Simulation summary

r2SCAN run on Zr6NiZn2 [P-62m, hexagonal] finished: ρ × λ (worst axis) = 28.2 ×10⁻¹⁶ Ω m², transport spin polarization P_t = 35 %
r2SCAN run on BaLaMg2In2 [P-3m1, trigonal] finished: ρ × λ (worst axis) = 105 ×10⁻¹⁶ Ω m²
r2SCAN run on MgIn4Sn [C2/c] finished: ρ × λ (worst axis) = 12.9 ×10⁻¹⁶ Ω m²
r2SCAN run on Sc3Pd [Cmcm, orthorhombic] finished: ρ × λ (worst axis) = 75.9 ×10⁻¹⁶ Ω m², transport spin polarization P_t = 7 %
r2SCAN run on Sc8CoSn2 [Immm, orthorhombic] finished: ρ × λ (worst axis) = 31.0 ×10⁻¹⁶ Ω m², transport spin polarization P_t = -5 %
r2SCAN run on Ag4PaF10 [I4/m, tetragonal] finished: ρ × λ (worst axis) = 115 ×10⁻¹⁶ Ω m², transport spin polarization P_t = -100 %
r2SCAN run on Ta4W2Ga3C3 [C2/c] finished: ρ × λ (worst axis) = 34.3 ×10⁻¹⁶ Ω m²
r2SCAN run on Ti3PdC [C2/m, monoclinic] finished: ρ × λ (worst axis) = 26.3 ×10⁻¹⁶ Ω m², transport spin polarization P_t = 1 %
r2SCAN run on Sc2Pd4Zn3 [C2/m, monoclinic] finished: ρ × λ (worst axis) = 25.0 ×10⁻¹⁶ Ω m²
r2SCAN run on Ti2MnPt [P4/mmm, tetragonal] finished: ρ × λ (worst axis) = 14.7 ×10⁻¹⁶ Ω m²
r2SCAN run on Au8In [I4/mmm, tetragonal] finished: ρ × λ (worst axis) = 10.8 ×10⁻¹⁶ Ω m²
r2SCAN run on Mg2RhGe2 [P4/mbm] finished: ρ × λ (worst axis) = 36.8 ×10⁻¹⁶ Ω m²
r2SCAN run on Zr2PdSi2 [C2/m, monoclinic] finished: ρ × λ (worst axis) = 29.5 ×10⁻¹⁶ Ω m²
r2SCAN+rVV10 run on TaV3Te8 [P-6m2] finished: ρ × λ (worst axis) = 99.5 ×10⁻¹⁶ Ω m², transport spin polarization P_t = -12 %
r2SCAN run on RhPt3Cu [P2_1/m, monoclinic] finished: ρ × λ (worst axis) = 16.5 ×10⁻¹⁶ Ω m², transport spin polarization P_t = -14 %
r2SCAN run on TmAu4 [I4/m] finished: ρ × λ (worst axis) = 17.0 ×10⁻¹⁶ Ω m²
r2SCAN run on YVGe [P4/nmm, tetragonal] finished: ρ × λ (worst axis) = 61.9 ×10⁻¹⁶ Ω m², transport spin polarization P_t = 32 %
r2SCAN+rVV10 run on InSn2Bi [R3m, rhombohedral] finished: ρ × λ (worst axis) = 16.8 ×10⁻¹⁶ Ω m²
r2SCAN run on MgGa4Al4 [I4/mmm, tetragonal] finished: ρ × λ (worst axis) = 7.68 ×10⁻¹⁶ Ω m²
r2SCAN run on Y2IrGa6 [C2/m, monoclinic] finished: ρ × λ (worst axis) = 23.9 ×10⁻¹⁶ Ω m²
r2SCAN run on Sr2Ir3InGa4 [P-4m2] finished: ρ × λ (worst axis) = 49.6 ×10⁻¹⁶ Ω m²
r2SCAN run on UFeGa [P-62m, hexagonal] finished: ρ × λ (worst axis) = 17.4 ×10⁻¹⁶ Ω m², transport spin polarization P_t = -46 %
r2SCAN run on La2Rh4As3P [P-4m2, tetragonal] finished: ρ × λ (worst axis) = 44.3 ×10⁻¹⁶ Ω m²
r2SCAN run on Ir5Sn6Bi [I4mm, tetragonal] finished: ρ × λ (worst axis) = 91.3 ×10⁻¹⁶ Ω m²